Computed values

crystal, symmetry, case, theory, remark, result
Pd14MnGe, Amm2, -, r2SCAN meta-GGA, -, Mn 3d electron count per atom (filled states) 5.4; mean energy of the filled manganese 3d states measured from the Fermi level -2.98 eV; Pd 4d electron count per atom (filled states) 9.3; mean energy of the filled palladium 4d states measured from the Fermi level -2.54 eV; Ge 4s electron count per atom (filled states) 1.4; mean energy of the filled germanium 4s states measured from the Fermi level -9.20 eV
C9H11Cl2NO2, C2/m, -, r²SCAN+rVV10, -, E_above_hull 238 meV per atom; cohesive energy (E_coh) 4.61 eV atom⁻¹; D_calc 1.69 g/cm³
Cr3GaNa4O8, R-3m, -, r²SCAN+U, -, conduction-band effective mass parallel to the ab plane 1.4 mₑ; effective electron mass in the c direction 3.3 mₑ
AlHg2CuS4, I-4, -, r2SCAN meta-GGA, -, max. polar LO freq. 448 1/cm
hexagonal TiB2 (10-12)/zinc-blende AlSb (110) junction, -, -, r²SCAN+rVV10, this method failed a lab check: work of separation, ideal work of separation (W_sep) 2.31 J m-2
BiIn17Al6O36, P1, -, r2SCAN meta-GGA, -, formation energy per atom -2.16 eV atom⁻¹
Ag2K3RbSb2, Pm, "neutral Sb on the Ag site (Sb_Ag), 32-atom supercell", HLE17, -, computed energy gap between occupied and unoccupied states 0.000 eV
Li4P2O7, C2/c, -, r2SCAN meta-GGA, -, electronic band gap at the r2SCAN level without SOC 6.36 eV
Ba6GeP2, C2/m, -, r²SCAN+rVV10, -, atomic volume 46.8 Å³ per atom
Ga2RhLa, Cmcm, -, r2SCAN meta-GGA, -, D_calc 7.88 g/cm³
Ca2Na4SiP4, Cc, -, r2SCAN meta-GGA, -, hole eff. mass (13° from ab-plane normal) 0.76 mₑ; hole mass 13° off the a-axis 2.3 mₑ; mh* along b 3.0 mₑ
CoSbP, P2_1/c, -, r2SCAN meta-GGA, -, elastic stiffness constant C44 95.5 GPa; elastic stiffness constant C55 85.0 GPa; elastic stiffness constant C66 122 GPa; elastic stiffness constant C15 16.2 GPa; elastic stiffness constant C25 -15.8 GPa; elastic stiffness constant C35 -37.8 GPa
Pt2Sc3, -, "thin film exposing the (10-10) face, thickness ~12 Å, Ag replacing the outermost Pt atoms", DFT-LDA, -, work function Φ 4.03 eV
Sc2SiSe, R-3m, -, r2SCAN meta-GGA, -, atomic volume 20.6 Å³ per atom
amorphous (La2O3)0.22(GeO2)0.11(TeO2)0.671, -, -, r²SCAN with HSE06's shift, a learned potential made the glass, computed optical band gap (Tauc) 3.833 eV; index of refraction at 633 nm 2.029
C7H6Cl2N4, P2_1/c, "Se on the Cl site (Se_Cl), 4e (0.39, 0.1, 0.78), μi from equilibrium with the host's decomposition phases", r²SCAN+rVV10 with HSE06 band edges, -, formation energy ΔEf with the Fermi level at the center of the bandgap 3.00 eV
SrCa2O3, P-3m1, -, DFT-LDA, -, elastic constant C13 72.52 GPa; elastic constant C33 216.5 GPa; elastic constant C44 83.63 GPa; Poisson's ratio from the Hill-averaged bulk and shear moduli 0.235; longitudinal acoustic velocity (polycrystalline average) 7.215 km/s; vt (polycrystal) 4.246 km/s
Hf2Ga2C, R-3m, -, PET-MAD-S 1.6 (machine-learned potential), -, atomic volume 17.2 Å³ per atom
Sc3InAl, Cmcm, -, r2SCAN meta-GGA, -, EFG tensor eigenvalue Vzz for In -10.4 ×10²¹ V/m²; (Vxx − Vyy)/Vzz at the In site 0.01; modulus of the indium nuclear quadrupole coupling e²Qq/h 194 MHz; highest zero-field quadrupole resonance frequency of the In nuclei 32.4 MHz; EFG tensor eigenvalue Vzz for Al -2.51 ×10²¹ V/m²; (Vxx − Vyy)/Vzz at the Al site 0.01
Sc3AgGa12, P4/mmm, -, r2SCAN meta-GGA, -, minimum Ga–Ga interatomic distance 2.82 angstrom; shortest Ag–Ga bond length 2.87 angstrom; shortest Sc–Ga bond length 2.88 angstrom
PtFeY2C, P4/mmm, -, r2SCAN meta-GGA, -, resistivity–mean free path product along the worst axis 22.3 ×10⁻¹⁶ Ω m²
Bi2PtBa2, C2/m, -, r²SCAN+rVV10, -, elastic stiffness constant C11 60.1 GPa; elastic stiffness constant C12 35.2 GPa; elastic stiffness constant C13 16.9 GPa; elastic stiffness constant C22 70.6 GPa; elastic stiffness constant C23 34.9 GPa; elastic stiffness constant C33 64.1 GPa
Ag2InBS4, I-4, -, HSE06 hybrid DFT, -, lattice parameter a 5.665 angstrom; c 10.09 angstrom; D_calc 4.814 g/cm³; average nearest-neighbor distance 2.163 angstrom
ScK2CsF6, P2_1/c, -, HSE06 hybrid DFT, -, computed Eg (direct) 8.51 eV; computed SOC-corrected band gap 8.39 eV